Simulation summary

crystal, symmetry, case, method, remark, result
Ni2NbSi2, I4/mmm, -, MACE-MPA-0 (machine-learned potential), -, lowest zone-center optical phonon frequency (negative if imaginary) 104.4 cm⁻¹
laurionite-type SrOHI, -, -, DFT (r2SCAN), -, dE_g/dP 189 meV/GPa; calculated change in band gap per unit volumetric strain -4.83 eV; calculated slope of the minimum direct gap vs. ln(V/V_0) -4.83 eV; bulk modulus (K) 25.5 GPa
Mn9Cu6O20, Cm, -, "r2SCAN, with a core hole", -, mean O 1s core-level binding energy from core-hole calculations 529.67 eV; site-to-site spread in O 1s binding energy (max − min) 0.65 eV
Pd2Mg8Si, C2/m, -, DFT (r2SCAN), -, imaginary dielectric function ε_2 (interband only) at 0.5 eV 68; imaginary dielectric function ε_2 (interband only) at 0.75 eV 49; imaginary dielectric function ε_2 (interband only) at 1 eV 42; imaginary dielectric function ε_2 (interband only) at 1.25 eV 34; imaginary dielectric function ε_2 (interband only) at 1.5 eV 27; imaginary dielectric function ε_2 (interband only) at 2 eV 23
Cu3BaSi2, C2/m, -, DFT (r2SCAN), -, imaginary dielectric function ε_2 (interband only) at 0.5 eV 55; imaginary dielectric function ε_2 (interband only) at 0.75 eV 29; imaginary dielectric function ε_2 (interband only) at 1 eV 23; imaginary dielectric function ε_2 (interband only) at 1.25 eV 23; imaginary dielectric function ε_2 (interband only) at 1.5 eV 17; imaginary dielectric function ε_2 (interband only) at 2 eV 12
AlBeB, F-43m, "temperature: 300, grain: 20, mass of: Be, mass: 3.0", "Boltzmann equation in r2SCAN+rVV10, with Be's mass set to 3", without scattering by electrons, "b-axis lattice thermal conductivity at 300 K (BTE, r2SCAN) with the atomic mass of one element changed 46.00 W m⁻¹ K⁻¹; r²SCAN Boltzmann transport lattice thermal conductivity κ_lat along c at 300 K with an artificial mass for one element 46.00 W m⁻¹ K⁻¹; average lattice thermal conductivity at 300 K for a grain size of 20 nm (BTE, r2SCAN, atomic mass of one element modified) 9.52 W m⁻¹ K⁻¹"
Ga2InLa2, Cmmm, -, DFT (r2SCAN), "metallic, and in good metals electrons carry most of the heat", B/G 1.49; speed of longitudinal sound waves 3.95 km s⁻¹; transverse speed of sound 2.35 km s⁻¹; average sound velocity 2.60 km s⁻¹; Debye characteristic temperature 260 K; κ_min 0.54 W m⁻¹ K⁻¹
InPd6Sb, P-6m2, -, MS2, -, density of states within about 0.2 eV of the Fermi energy 0.386 states/eV per atom